DFT results

Within r2SCAN, Ta$_{8}$O$_{45}$S$_{8}$ [R-3] is found to have a total spin moment of 2.00 μB per formula unit.
Within r²SCAN+U, MnCoF$_{5}$ [C2/c] is found to have a magnetic moment of 1.00 μB/formula unit.
NdCu4Ag [F-43m] was studied in r2SCAN (remark: 4f moments left out), where its magnetic moment per formula unit equals 0.00 μB.
Within PBE, Be$_{17}$Mn$_{2}$ [R-3m] is found to have a magnetic moment of 4.45 μB per formula unit.
Pb$_{2}$GaZnBa [I4mm] was studied in r2SCAN, where its net magnetisation per formula unit equals 0.00 μB.
Within r2SCAN, Rh2ZnTe [I4/mmm] is found to have a magnetic moment of 0.00 μB per formula unit.
TiAg$_{3}$LiSe$_{4}$ [P-43m] was studied in r²SCAN+rVV10, where its total magnetic moment per formula unit equals 0.00 μB.
Within r2SCAN, VBi$_{2}$NiO$_{6}$ [R3] (remark: another spin order may be lower) is found to have a total magnetic moment of 3.0 μB per formula unit.
Within PBEsol, Cr3AlC2 MAX phase [P63/mmc] is found to have a net moment per formula unit of 1.23 μB.
BiZn$_{2}$BaAs [Pnma] was studied in r2SCAN, where its net moment equals 0.00 μB/formula unit.
Within r2SCAN, Dy2PdGeO6 [Imma] (remark: 4f moments left out) is found to have a total magnetic moment per formula unit of 0.00 μB.
Within r²SCAN+U, CuMgV2O7 [P2/c] is found to have a magnetic moment of 0.00 μB/formula unit.